First-principles data

SrNiCuIn (space group R3m) was studied in r2SCAN, where its energy above hull equals 81 meV/atom, its cohesive energy equals 3.39 eV/atom, its states at Fermi level equals 0.50 per eV per atom, its unenhanced Sommerfeld coefficient equals 4.72 mJ/(mol K²) and its density equals 6.02 g/cm³.
Within r²SCAN+rVV10, La4Te3S (space group Cmmm) is found to have an energy above hull of 27 meV/atom, a cohesive energy of 5.41 eV/atom, a states at Fermi level of 0.42 per eV per atom, an unenhanced Sommerfeld coefficient of 7.92 mJ/(mol K²), a density of 6.36 g/cm³ and a formation energy with spin-orbit coupling of -1.967 eV/atom.
CaTa3S6 (space group P63/mcm) was studied in r2SCAN, where its energy above hull equals 0.0 meV/atom, its cohesive energy equals 5.91 eV/atom, its states at Fermi level equals 0.34 per eV per atom, its unenhanced Sommerfeld coefficient equals 7.9 mJ/(mol K²), its density equals 6.20 g/cm³ and its formation energy with spin-orbit coupling equals -1.539 eV/atom.
In₂Au₂CaBa (space group P3̄m1) was studied in r2SCAN, where its energy above hull equals 24 meV/atom, its cohesive energy equals 3.35 eV/atom, its states at Fermi level equals 0.79 per eV per atom, its unenhanced Sommerfeld coefficient equals 11.22 mJ/(mol K²), its density equals 8.05 g/cm³ and its formation energy with spin-orbit coupling equals -0.741 eV/atom.
Hf2Cu3Ga4 (space group Cmce) was studied in r2SCAN, where its energy above hull equals 11 meV/atom, its cohesive energy equals 4.34 eV/atom, its states at Fermi level equals 0.30 per eV per atom, its unenhanced Sommerfeld coefficient equals 6.39 mJ/(mol K²), its density equals 10.08 g/cm³ and its formation energy with spin-orbit coupling equals -0.361 eV/atom.
Within r2SCAN, Al₃Ir₂NiZr₂Hf (space group Amm2) is found to have an energy above hull of 18 meV/atom, a cohesive energy of 6.17 eV/atom, a states at Fermi level of 0.42 per eV per atom, an unenhanced Sommerfeld coefficient of 8.82 mJ/(mol K²), a density of 9.77 g/cm³ and a formation energy with spin-orbit coupling of -0.906 eV/atom.
In₂YLa₉ (space group P4/mmm) was studied in r2SCAN, where its energy above hull equals 21 meV/atom, its cohesive energy equals 3.93 eV/atom, its states at Fermi level equals 1.04 per eV per atom, its unenhanced Sommerfeld coefficient equals 29.3 mJ/(mol K²) and its density equals 6.34 g/cm³.
CaIr2Si2 (space group I4/mmm) was studied in r2SCAN, where its energy above hull equals 0.0 meV/atom, its cohesive energy equals 6.16 eV/atom, its states at Fermi level equals 0.25 per eV per atom, its unenhanced Sommerfeld coefficient equals 3.00 mJ/(mol K²), its density equals 9.58 g/cm³ and its formation energy with spin-orbit coupling equals -1.001 eV/atom.
Within r²SCAN+rVV10, Bi₃AuNi (space group P2₁/m) is found to have an energy above hull of 14 meV/atom, a cohesive energy of 3.26 eV/atom, a states at Fermi level of 0.42 per eV per atom, an unenhanced Sommerfeld coefficient of 5.00 mJ/(mol K²), a density of 12.01 g/cm³ and a formation energy with spin-orbit coupling of 0.063 eV/atom.
Within r2SCAN, Co₁₂Sr₂P₇ (space group P6̄) is found to have an energy above hull of 66 meV/atom, a cohesive energy of 4.53 eV/atom, a states at Fermi level of 0.25 per eV per atom, an unenhanced Sommerfeld coefficient of 12.4 mJ/(mol K²) and a density of 7.05 g/cm³.
In₅Ir₂La (space group Immm) was studied in r2SCAN, where its energy above hull equals 42 meV/atom, its cohesive energy equals 4.23 eV/atom, its states at Fermi level equals 0.45 per eV per atom, its unenhanced Sommerfeld coefficient equals 8.56 mJ/(mol K²), its density equals 10.07 g/cm³ and its formation energy with spin-orbit coupling equals -0.452 eV/atom.
Pd7CuAg4 (space group P-3m1) was studied in r2SCAN, where its energy above hull equals 18 meV/atom, its cohesive energy equals 3.73 eV/atom, its states at Fermi level equals 0.72 per eV per atom, its unenhanced Sommerfeld coefficient equals 20.3 mJ/(mol K²) and its density equals 11.17 g/cm³.
Within r2SCAN, GaV₄C₂Sb (space group P6̄m2) is found to have an energy above hull of 107 meV/atom, a cohesive energy of 5.34 eV/atom, a states at Fermi level of 0.53 per eV per atom, an unenhanced Sommerfeld coefficient of 9.92 mJ/(mol K²), a density of 6.84 g/cm³ and a formation energy with spin-orbit coupling of -0.424 eV/atom.
Within r²SCAN+U+rVV10, Mn₂LiRb₃Br₉ (space group P3̄m1) is found to have an energy above hull of 22 meV/atom, a states at Fermi level of 0.13 per eV per atom, an unenhanced Sommerfeld coefficient of 4.5 mJ/(mol K²) and a density of 4.15 g/cm³.
Within r2SCAN, Y5PtZn4 (space group P4/mmm) is found to have an energy above hull of 15 meV/atom, a cohesive energy of 3.79 eV/atom, a states at Fermi level of 0.76 per eV per atom, an unenhanced Sommerfeld coefficient of 17.9 mJ/(mol K²), a density of 6.71 g/cm³ and a formation energy with spin-orbit coupling of -0.569 eV/atom.
Within r2SCAN, AgCuY₂ (space group Amm2) is found to have an energy above hull of 40 meV/atom, a cohesive energy of 3.99 eV/atom, a states at Fermi level of 0.86 per eV per atom, an unenhanced Sommerfeld coefficient of 8.12 mJ/(mol K²) and a density of 6.25 g/cm³.